Calculations on Y3NiZn3Ge2 in P-62m with linear response in r2SCAN yield a r2SCAN electron-phonon coupling constant λ including any spin-orbit correction of 0.36.